Computed values

Ag₂GeIn₂Se₆ (space group Cc, No. 9), conduction electrons; r²SCAN + spin-orbit coupling (remark: The undoped crystal's own electrons and holes change the coefficient by 10 μV/K or more up to 10¹⁸ per cm³ at 900 K, and the second set's often at heavier doping and lower temperature too. Those values hang on the gap, and on giving electrons and holes the same relaxation time. r2SCAN usually makes a gap too narrow. HSE06 gives these bands a gap of 1.34 eV); thermopower at 600 K for a doping level of 1e+18 cm⁻³: -374 uV/K; thermopower at 600 K for a doping level of 1e+19 cm⁻³: -190 uV/K; thermopower at 600 K for a doping level of 1e+20 cm⁻³: -71 uV/K
NiPdRhTi (space group Pmmm, No. 47); r2SCAN meta-GGA; distance between the nearest nickel and palladium atoms: 2.62 Å; distance between the nearest titanium and rhodium atoms: 2.62 Å
Mg4Au5Sn (space group P4/mmm); r2SCAN meta-GGA; shear modulus μ: 19.3 GPa; E: 53.9 GPa; Poisson's coefficient ν: 0.40; mass density: 10.9 g/cc; inverse volume compressibility: 89.6 GPa; Ranganathan–Ostoja-Starzewski anisotropy index: 1.6
C7H5ClN4 (space group P-1); r²SCAN+rVV10; E_hull: 396 meV/atom; cohesive energy: 4.96 eV per atom; mass density: 1.62 g/cc
CoGa₆Y (space group P4/mmm, No. 123); r2SCAN meta-GGA; Bader volume averaged over Y sites: 16.9 Å³; Bader volume averaged over Co sites: 14.1 Å³; Bader volume averaged over Ga sites: 17.7 Å³
ZnO (zinc monoxide), cerium-for-zinc substitution; r²SCAN with HSE06 band edges (remark: further charges may be stable); N_unpaired (q = +2): 0.00; N_unpaired (q = +1): 1
CuMgTe₃Y (space group P2₁/m, No. 11); r²SCAN+rVV10; CBM effective mass: 0.34 m_0
ZrO2 (space group P42/nmc), Cl on O's site, in the growth that favours it most; r²SCAN with HSE06 band edges (remark: further charges may be stable); defect formation energy of the +1 charge state for EF at the valence band edge: -1.57 eV; defect formation energy of the 0 charge state for EF at the valence band edge: 3.62 eV
Cl₄CoLi₂ (space group P2/m, No. 10); r²SCAN+U; highest phonon frequency ω_max: 363 1/cm; frequency of the highest longitudinal optical (LO) mode at the Γ point: 363 1/cm; average phonon frequency ⟨ω⟩: 186 1/cm; Debye temperature from the first moment of the phonon density of states: 357 K; largest phonon band gap: 0 1/cm; phonon zero-point energy EZP: 34.6 meV/atom
CdGd₂Pt₂ (space group P4/mbm, No. 127), (201) face; RPBE; E_ads(O) from RPBE: -1.634 eV; E_ads of OOH (RPBE): 2.21 eV; O adsorption energy minus OOH adsorption energy (RPBE): -3.85 eV
Be₂Gd₂GeSi (space group P6̄m2, No. 187); r2SCAN meta-GGA; Gd-5d N(EF) per eV per Gd atom: 0.72; Gd-4f N(EF) per eV per Gd atom: 0.016; Ge-4s N(EF) per eV per Ge atom: 0.004; Ge-4p N(EF) per eV per Ge atom: 0.074; Si-3p N(EF) per eV per Si atom: 0.079
FeCoGaSi (space group F-43m); r²SCAN + spin-orbit coupling; orbital moment μL of Co for spins parallel to the c axis: 0.012 μ_B
Au₂I₄Zn (space group I4̄2m, No. 121); r²SCAN+rVV10 shifted to the HSE06 gap; refractive index extrapolated to infinite wavelength: 2.38; clamped-ion dielectric permittivity ε(∞): 5.64; refractive index at 589 nm: 2.66; Δn (long-wavelength limit): 0.029; birefringence at 589 nm: 0.156; photon energy at which the direct absorption coefficient reaches 1 μm⁻¹: 2.10 eV
Ti2W2Co2NiPt (space group Cmmm); DFT-LDA; density of states within about 0.2 eV of the Fermi energy: 0.961 states/eV per atom
C10H20N2O6 (space group P21/c); r²SCAN+rVV10; E_hull: 166 meV/atom; cohesive energy: 4.40 eV per atom; mass density: 1.37 g/cc
SrAuBi2 (space group Cmcm), Au 4f core level, reference: gold, in space group 225; r2SCAN meta-GGA; core-level binding energy referenced to the Fermi level: 84.54 eV; ΔBE: 0.54 eV; initial-state component of the XPS chemical shift: 0.40 eV; core-hole screening contribution to the binding energy shift: 0.14 eV
Ca₂Cu₄Ga₃Mg (space group P4̄m2, No. 115); r2SCAN meta-GGA; Bader volume averaged over Ca sites: 14.2 Å³; Bader volume averaged over Mg sites: 7.1 Å³; Bader volume averaged over Cu sites: 20.5 Å³; Bader volume averaged over Ga sites: 21.0 Å³
BiErPt (space group F4̄3m, No. 216); r2SCAN meta-GGA; shear modulus μ: 47.5 GPa; E: 123 GPa; Poisson's coefficient ν: 0.30; mass density: 12.9 g/cc; inverse volume compressibility: 102 GPa; Ranganathan–Ostoja-Starzewski anisotropy index: 0.00
Be₂S₄SeZn₃ (space group I4̄m2, No. 119); DFT (PBEsol); mh* (harmonic average over directions): 0.412 m_0; G_VRH: 42.40 GPa; VRH-averaged elastic modulus E: 108.5 GPa; single-crystal elastic constant C11: 146.2 GPa; single-crystal elastic constant C12: 34.30 GPa
L12-ordered CoPt₃, shear strain of +1.2% between the [110] and [001] directions; r2SCAN meta-GGA; density of states within about 0.2 eV of the Fermi energy: 0.797 states/eV per atom; ⟨vF⟩: 4.161 10⁵ m/s; spin polarisation of the electronic states near the Fermi level: -13.04 %; maximum atom-resolved spin moment: 2.281 μ_B; total energy per atom referenced to zero strain: 0.796 meV/atom; shear stress: 1.477 GPa; vs lab value: unstrained CoPt3 (Cu3Au type, Pm-3m): ordered moment = 1.64 μB (for Co, atomically ordered)
GaLaPt (space group Pnma, No. 62); r2SCAN meta-GGA; bulk modulus K: 100 GPa
Bi2MgSe4 (space group R-3m), Li on Mg's site, in the growth that favours it most; r²SCAN+rVV10 with HSE06 band edges; defect formation energy of the 0 charge state for EF at the valence band edge: 0.25 eV; defect formation energy of the -1 charge state for EF at the valence band edge: 0.26 eV
HfZrMoPd (space group P4mm); r2SCAN meta-GGA; ρλ along the worst axis: 17.3 ×10⁻¹⁶ Ω m²
Cu₀.₇₄₆Rh₀.₂₅₄ (space group Fm3̄m, No. 225), randomly substituted solid solution; r2SCAN meta-GGA; energy of mixing: 27.7 meV/atom; enthalpic interaction parameter: 0.146 eV per shared site; mass density: 10.05 g/cc; V/V_Vegard − 1: 1.3 %